Computed values

tetragonal SrNiPdSb2 (P4/nmm) / r²SCAN / calculated Eg (with SOC): 0.00 eV
orthorhombic Ni2CuGa (Pmmn) / r²SCAN / average Bader volume of Ni: 11.4 Å³ / average Bader volume of Cu: 10.9 Å³ / average Bader volume of Ga: 11.5 Å³
monoclinic Mn7Ru6 (C2) / r²SCAN / Mn 3d contribution to N(EF) in states per eV per Mn atom: 0.38 / Ru 4d contribution to N(EF) in states per eV per Ru atom: 0.77
orthorhombic Ag2Au3In (Pmmn) / r²SCAN / calculated Eg (with SOC): 0.00 eV
CdHg3STe3 (Amm2), +1.6% biaxial strain in the (001) plane / r²SCAN / lowest zone-centre optic mode frequency (negative when imaginary): 14.83 cm⁻¹
cubic TiNi4Au (F-43m) / MACE-MPA-0 (machine-learned potential) / lowest zone-centre optic mode frequency (negative when imaginary): 91.83 cm⁻¹
tetragonal Cu2InAlS4 (I-42m), Cr on the Cu site, in the growth that favours it most / r2SCAN with HSE06 band edges / charge-state +2 formation energy (EF at the VB maximum): 0.80 eV / charge-state +1 formation energy (EF at the VB maximum): 0.34 eV / charge-state 0 formation energy (EF at the VB maximum): 1.40 eV
monoclinic PuTiO5 (C2/m) / r²SCAN / V/N: 12.9 Å³ per atom
Fm-3m KCl(100)/Pm-3m BaSnO3(100) junction / r2SCAN+rVV10 / ideal work of separation: 0.883 J/m² / minimum interfacial distance: 2.54 Å / interface dipole potential: -0.604 eV
monoclinic Pt2Sb (C2/m) / r²SCAN / bare Drude plasma energy: 5.52 eV / minimum Drude plasma frequency over polarization directions: 3.94 eV / localised surface plasmon Q factor (−ε1/ε2) for 633 nm light: 0.34 / solar energy absorption of an opaque layer: 34 % / daylight transmittance of a 10 nm film: 22 % / hyperbolic bandwidth: 0.00 eV
La2O3 (R-3c), (0001) surface, 5.1 Å film / r²SCAN / surface electron affinity χ: 0.70 eV; vs measured: La2O3 (P-3m1): surface electron affinity 1.9 eV
monoclinic Sr3TiMo2O9 (C2) / r2SCAN+U / modulus of rigidity (G): 94.8 GPa / elastic modulus: 242 GPa / Poisson's coefficient ν: 0.28 / density: 5.67 g/cc / B: 180 GPa / elastic anisotropy index Aᵁ: 0.27
orthorhombic V3Rh2Pt (Imma) / r2SCAN + spin-orbit coupling / magnetocrystalline anisotropy coefficient: 0.66 MJ/m³ / magnetic anisotropy energy (MAE): 0.11 meV per magnetic atom
rhombohedral CdGaSbSe (R3m), at 600 K / r2SCAN+rVV10 / upper cut-off frequency enclosing 50% of the integrated spectral thermal conductivity κ(ω) for 100 nm grains: 49 cm⁻¹ / upper cut-off frequency enclosing 90% of the integrated spectral thermal conductivity κ(ω) for 100 nm grains: 94 cm⁻¹
tetragonal PtAlO4 (I4_1md) / r²SCAN / magnetic moment: 0.17 μB per atom
Ag2SbAsTe4 (P2/m) / r2SCAN+rVV10 / reflectivity at 450 nm: 79 % / reflectivity at 550 nm: 77 % / reflectivity at 633 nm: 74 % / reflectivity at 650 nm: 73 %